tetragonal Ba2Mg3GaGe4 (P-4m2) was studied in r²SCAN, where its G equals 26.9 GPa, its Young's modulus (Y) equals 68.1 GPa, its Poisson coefficient equals 0.27, its ρ_calc equals 4.85 g/cm³ and its bulk modulus (K) equals 49.0 GPa.